Calculated properties

With r2SCAN meta-GGA, we obtain for Pr<sub>2</sub>AlO<sub>3</sub>N (I4mm, no. 107) a conventional cell volume (Z = 2) of 176.7 Å³ and a volume per atom of 12.62 Å³.
Calculations on HgGa<sub>2</sub>SnAs<sub>4</sub> (I-42m, no. 121) with PET-MAD-S 1.6 (machine-learned potential) yield a conventional cell volume of 409.3 Å³ and a number of formula units Z of 2.
With DFT (PBEsol), we obtain for Mg<sub>2</sub>LuWO<sub>6</sub> (C2/m, no. 12) a conventional cell volume of 232.1 Å³, a number of atoms in the cell of 20 and a volume per atom of 11.60 Å³.
With DFT (PBEsol), we obtain for InScAl<sub>3</sub>N<sub>5</sub> (R3m, no. 160) a volume of the unit cell (hexagonal axes) of 365.1 Å³, a number of formula units Z of 3 and a volume per atom of 12.17 Å³.